Computed values

- Zr$_{2}$InN MAX phase, (11$\bar{2}$0) in-plane biaxial strain of +2%: r²SCAN electronic density of states near the Fermi level (within about 0.2 eV) 0.417 states/eV per atom, strain energy per atom 12.09 meV atom⁻¹, average of the two in-plane principal stresses (tension taken as positive) 5.340 GPa